{"compound": "Mg2PtAl", "space_group": "P63/mmc", "system": "(0001) facet, 12.9 Å film", "method": "EAM (force field)", "surface energy per unit area [J m-2]": 0.5}
{"compound": "Ca4BiAsBr2", "space_group": "P2/m", "method": "r²SCAN+rVV10", "mean Bader charge on calcium atoms [e]": 1.45, "mean Bader charge on bismuth atoms [e]": -1.92, "mean Bader charge on arsenic atoms [e]": -2.04, "mean Bader charge on bromine atoms [e]": -0.91}
{"compound": "Sr4IrCl3", "space_group": "P2/c", "method": "r²SCAN+rVV10", "atomic volume [Å³ per atom]": 30}
{"compound": "C in Ir at 900 K", "method": "r²SCAN", "grain-boundary segregation free energy ΔG_seg [eV]": -1.487, "strongest segregation energy [eV]": -1.714, "volume change per dissolved impurity atom [Å³]": 8.209}
{"compound": "Cr2IrTe6", "space_group": "C2/m", "method": "r²SCAN+rVV10", "g(E_F) [per eV per atom]": 0.51}
{"compound": "Hf3CoRhCuAl3", "space_group": "P-6", "method": "r²SCAN", "magnitude of the Co spin magnetic moment with spin-orbit coupling [μ_B]": 0.92, "net spin moment with SOC [μB per formula unit]": 0.46}
{"compound": "K3NiNp2O9", "space_group": "P3m1", "method": "r²SCAN+U", "avg. Bader vol. (K) [Å³]": 16.9, "avg. Bader vol. (Ni) [Å³]": 9.2, "avg. Bader vol. (Np) [Å³]": 13.5, "avg. Bader vol. (O) [Å³]": 13.8}
{"compound": "Cs3Nb2Cl9", "space_group": "P63/mmc", "method": "r²SCAN+rVV10", "bulk modulus K [GPa]": 17}
{"compound": "Sr2CrN3", "space_group": "P-1", "method": "r²SCAN", "centre of the most intense infrared absorption band [cm^-1]": 768, "band strength A of the most intense IR absorption [km/mol]": 1807, "summed IR intensity ΣI_IR [km/mol]": 5306, "maximum polar-mode LO frequency ω_LO [cm^-1]": 900}
{"compound": "Sr2ZnPdO5", "space_group": "Cmc21", "system": "Zn_Pd defect", "method": "r²SCAN with HSE06 band edges", "remark": "further charges may be stable", "ε(-/2-) − E_v [eV]": 0.77, "E_c − ε(-/2-) [eV]": 1.15}
{"compound": "MoNi4Pd", "space_group": "F-43m", "method": "r²SCAN", "real dielectric function ε_1(633 nm)": -19, "imaginary part of the dielectric constant at a wavelength of 633 nm": 40}
{"compound": "Pd4CuGaP", "space_group": "P4/mmm", "method": "r²SCAN", "σ_abs/V for a small spherical nanoparticle in water at λ = 400–700 nm [μm²/μm³]": 18, "σ_abs/V for a small spherical nanoparticle in water at λ = 700–1350 nm [μm²/μm³]": 5.8}